First-principles data

When CsKAg₂F₆ (I422) is calculated with DFT-PBEsol (remark: doubtful: the cell and its end members may not have kept one structure), the energy of mixing from CsAgF3 and KAgF3 in the I4/mcm structure is 3.477 meV/atom.